With r²SCAN, we obtain for Br4 Hg1 Tl2 (P4/mmm) a cell volume (7 atoms) of 221.6 Å³.
With GGA-PBE, we obtain for ZrNb2N3 (Immm) a cell volume (Z = 2) of 135.0 Å³ and a volume per atom of 11.25 Å³.